Calculated properties

With PET-MAD-S 1.6 (machine-learned potential), we obtain for MgSrBaB₂S₆ [Cm] ((100) in-plane biaxial strain of +2%) a strain energy of 5.710 meV/atom and an average in-plane stress (tensile positive) of 2.004 GPa.
With HSE06+D3, we obtain for ordered In₀.₅Ga₀.₅S₀.₇₅Se₀.₂₅ [P3m1] (under 3 GPa pressure) an average volume per atom of 23 Å3/atom.
Calculations on Ca₃Cs₄H₁₀ [I4/mmm] with HSE06 yield a calculated min. direct gap of 4.10 eV and a calculated band gap with SOC of 4.10 eV.
With RPBE, we obtain for Ca3ZrSi2O9 [P21/c] a formation energy of -3.0 eV atom⁻¹.
Calculations on BeNiCeP₂ [I4̄m2] with r2SCAN yield an energy above the convex hull of 40 meV/atom, an energy of cohesion of 4.80 eV atom⁻¹ and a crystal density of 5.85 g/cm^3.
Calculations on PdTi₂N [R3m] with r2SCAN yield a main component Vzz of the EFG tensor at N of 0.07 ×10²¹ V/m², a ηQ(N) of 0.00, a N quadrupolar coupling constant CQ (absolute value) of 0.033 MHz and a max. NQR freq. (N) of 0.025 MHz.
Calculations on Y2Pt4AgGa3 [P-4m2] with r2SCAN yield a DOS at the Fermi level of 0.42 per eV per atom.
With r2SCAN, we obtain for Al₃Pd₂RhZr₃ [P6̄2m] a Zr 4d orbital occupancy per atom of 2.9, a band center ε_4d − EF of occupied Zr states of -2.31 eV, a Rh 4d orbital occupancy per atom of 8.5, a band center ε_4d − EF of occupied Rh states of -3.03 eV, a Pd 4d orbital occupancy per atom of 9.1 and a band center ε_4d − EF of occupied Pd states of -4.12 eV.